First-principles data

At the r2SCAN meta-GGA level, RbHo2Cu3S5 (space group Cmcm) shows a one-dimensional rms displacement of Rb atoms at 298 K of 0.121 angstrom, a one-dimensional rms displacement of Ho atoms at 298 K of 0.084 angstrom, a one-dimensional rms displacement of Cu atoms at 298 K of 0.147 angstrom and a one-dimensional rms displacement of S atoms at 298 K of 0.088 angstrom.